When AsCuSc2 in P2_1/m is calculated with r2SCAN meta-GGA, the plasma energy is 2.93 eV, the Fermi-surface rms average of v_F is 2.85 ×10⁵ m/s, the electrical resistivity times electron MFP is 17.7 ×10⁻¹⁶ Ω m², the lowest plasma frequency ω_p is 2.35 eV, the maximum Drude plasma frequency is 3.26 eV and the product of bulk resistivity and mean free path (ρ_0λ) along the optimal axis is 14.0 ×10⁻¹⁶ Ω m².
We ran r2SCAN meta-GGA on Na5Ho4Si4O16F in I-4 (remark: signs depend on the cell's orientation) and found that its d14 coefficient is -1.1 pC/N, its d15 coefficient is -0.2 pC/N, its d31 coefficient is -3.2 pC/N and its d36 coefficient is -3.1 pC/N.
We ran r2SCAN+rVV10 on Ta2S in P4/nmm and found that its L* is 77, its CIELAB red-green coordinate a* is 3, its CIE 1976 b* coordinate is 6 and its CIELAB chroma is 7.
When AgCl6Fr2Mo in Fm-3m is calculated with r2SCAN+U+rVV10, the magnitude of the Cl quadrupole coupling constant is 27.3 MHz and the position of the highest-frequency peak in the chlorine NQR spectrum is 13.6 MHz.
We ran r2SCAN + spin-orbit coupling on half-Heusler CoSnV in F-43m (remark: The undoped crystal's own electrons and holes change the coefficient by 10 μV/K or more up to 10¹⁸ per cm³ at 600 K and up to 10¹⁹ at 900 K, and the second set's often at heavier doping and lower temperature too. Those values hang on the gap, and on giving electrons and holes the same relaxation time) and found that its undoped Seebeck coefficient at 600 K is -213 μV/K and its undoped Seebeck coefficient at 900 K is -10 μV/K.
When holes in ordered Sr0.2Ca0.8Te in I4/mmm is calculated with HSE06 + spin-orbit coupling, the S at carrier concentration 1e+18 cm⁻³ and T = 600 K is 536 μV/K, the S at carrier concentration 1e+19 cm⁻³ and T = 600 K is 339 μV/K, the S at carrier concentration 1e+20 cm⁻³ and T = 600 K is 156 μV/K and the S at carrier concentration 1e+21 cm⁻³ and T = 600 K is 46 μV/K.
When a neutral Zn-on-Mg antisite (site 1 of 2) in Mg2Zn4SeTe5 in P3m1 (36-atom cell) is calculated with DFT-LDA, the computed largest spacing between adjacent energy levels near the Fermi level is 0.864 eV and the computed HOMO-LUMO energy gap ΔE_HL is 0.864 eV.
When a film of t-ZrO2(100) on cubic InAs(110) is calculated with r2SCAN+rVV10, the work of separation is 0.845 J m⁻², the shortest interatomic distance across the interface is 2.04 Å and the interface dipole potential is -1.52 eV.
We ran r2SCAN meta-GGA on NaO7P2Y in P2_1 (at T = 300 K) and found that its upper cut-off frequency enclosing 50% of the integrated spectral thermal conductivity κ(ω) is 62 1/cm and its upper cut-off frequency enclosing 90% of the integrated spectral thermal conductivity κ(ω) is 361 1/cm.
We ran r2SCAN+rVV10 on AsIn3P2 in Cc (at T = 600 K) and found that its κ_L is 12 W m⁻¹ K⁻¹, its lattice thermal conductivity κ_pure of isotopically pure material is 12 W m⁻¹ K⁻¹, its κ_ph with boundary scattering for 100 nm grains is 4.4 W m⁻¹ K⁻¹, its lattice thermal diffusivity is 7.9 mm²/s, its isochoric heat capacity Cv is 1.54 MJ/(m³ K) and its heat-capacity-weighted mean anharmonic linewidth relative to frequency (%) is 1.7.
When BaGa3Mg in I-4m2 is calculated with r2SCAN meta-GGA, the E_f is -0.5 eV per atom.
When Cu5Ti in Cmmm is calculated with r2SCAN meta-GGA, the lowest q = 0 optical phonon frequency ν_opt (minus sign if imaginary) is 143.2 1/cm.
We ran r2SCAN+rVV10 on a film of tetragonal Ti5Si4(101) on tetragonal Nb3Si2(100) and found that its work of separation is 3.86 J m⁻², its shortest interatomic distance across the interface is 2.45 Å and its interfacial contact potential is 1.03 eV.
When In2Pt3Sn2 in C2/m is calculated with r2SCAN meta-GGA (remark: metallic, and in good metals electrons carry most of the heat), the bulk/shear modulus ratio is 3.26, the v_l is 3.70 km/s, the transverse sound velocity is 1.73 km/s, the average speed of sound is 1.95 km/s, the characteristic Debye temperature Θ is 211 K and the κ_min is 0.53 W m⁻¹ K⁻¹.
We ran r2SCAN meta-GGA on Ca2Cu3Ga4Zn in P-4m2 and found that its bulk modulus is 77 GPa.
When a-Al0.53Ti0.47O1.73 is calculated with r2SCAN+rVV10 (remark: a learned potential made the glass; this method failed its lab check; its conductivities tend to be low), the Allen–Feldman κ at 600 K is 1.60 W m⁻¹ K⁻¹.
When C5H6N6S4 in P-1 is calculated with r2SCAN+rVV10, the bulk/shear modulus ratio is 2.13, the v_l is 3.67 km/s, the transverse sound velocity is 1.97 km/s, the average speed of sound is 2.20 km/s, the characteristic Debye temperature Θ is 288 K and the κ_min is 0.82 W m⁻¹ K⁻¹.
We ran r2SCAN+rVV10 on BiLaO5Ru in P2_1/c and found that its mass density is 8.61 g/cm³, its decomposition energy ΔE_d (compound minus competing phases) is 40 meV/atom, its cohesive energy E_c is 5.52 eV per atom and its DOS at E_F is 0.19 per eV per atom.
When ordered W0.5Mo0.5Se2 in Cmm2 is calculated with r2SCAN + spin-orbit coupling (remark: The undoped crystal's own electrons and holes change the coefficient by 10 μV/K or more up to 10¹⁸ per cm³ at 900 K, and the second set's often at heavier doping and lower temperature too. Those values hang on the gap, and on giving electrons and holes the same relaxation time. r2SCAN usually makes a gap too narrow. HSE06 gives these bands a gap of 1.43 eV), the thermopower S (undoped, a direction, 600 K) is -33 μV/K, the thermopower S (undoped, a direction, 900 K) is 2 μV/K, the Seebeck coefficient along b at zero doping and T = 600 K is -234 μV/K, the Seebeck coefficient along b at zero doping and T = 900 K is -174 μV/K, the Seebeck coefficient along c at zero doping and T = 600 K is -115 μV/K and the Seebeck coefficient along c at zero doping and T = 900 K is -54 μV/K.
When F6MgZr in P312 is calculated with r2SCAN meta-GGA, the computed E_gap is 7.6 eV.
When BiCl6HgRb in P-31c is calculated with r2SCAN+rVV10, the DOS-weighted average of E − E_VBM over occupied Hg 5d states is -5.02 eV, the chlorine 3p occupation number per atom is 5.5 and the DOS-weighted average of E − E_VBM over occupied Cl 3p states is -1.48 eV.
When AlS6ScY2 in R3 is calculated with r2SCAN meta-GGA, the bulk/shear modulus ratio is 2.46, the v_l is 6.00 km/s, the transverse sound velocity is 3.08 km/s, the average speed of sound is 3.45 km/s, the characteristic Debye temperature Θ is 368 K and the κ_min is 0.87 W m⁻¹ K⁻¹.
We ran r2SCAN meta-GGA on Mg3P4Pd7 in C2/m and found that its E_f is -0.6 eV per atom.
When Y3Mg2VS8 in R-3m is calculated with r2SCAN meta-GGA, the C11 is 110 GPa, the C12 is 53.2 GPa, the C13 is 44.1 GPa, the C33 is 113 GPa, the C44 is 23.3 GPa and the C14 is 6.9 GPa.
When the MgO3Zr (11-20) surface in R3c (O termination above 2 O, from the bulk band edges) is calculated with HSE06 hybrid DFT, the surface EA is 1.9 eV.
We ran r2SCAN+rVV10 on a-C3H (1.807 g/cc) (remark: a learned potential made the glass; this method failed its lab check; its conductivities tend to be low) and found that its Allen–Feldman κ at 600 K is 1.67 W m⁻¹ K⁻¹.
We ran PBEsol+DMFT on O6PdPtSr2 in P312 and found that its computed E_gap is 1.7 eV.
When ZrTe2 in R-3m is calculated with HSE06 hybrid DFT, the computed E_gap is 0.0 eV.
We ran PET-MAD-S 1.6 (machine-learned potential) on Ti2Al3 in P4/m and found that its Voigt–Reuss–Hill shear modulus is 77.08 GPa, its VRH Young's modulus is 185.5 GPa, its c11 is 192.7 GPa, its c12 is 56.53 GPa, its c13 is 65.15 GPa and its c33 is 178.9 GPa.
We ran r2SCAN meta-GGA on LaPtRhSb2 in P4/nmm and found that its net magnetization is 0.0 μB per atom.
When Ag3F7Ni2 in I4/mmm is calculated with r2SCAN+U, the mean Bader atomic volume of silver is 18.9 Å^3, the mean Bader atomic volume of nickel is 8.1 Å^3 and the mean Bader atomic volume of fluorine is 11.8 Å^3.
We ran r2SCAN+rVV10 with HSE06 band edges on monolayer WSSe (S side down) on an Os(10-10) electrode (remark: this method failed a lab check: a barrier's change between two contacts, against spectra) and found that its n-type SBH is 0.744 eV and its p-type SBH is 1.19 eV.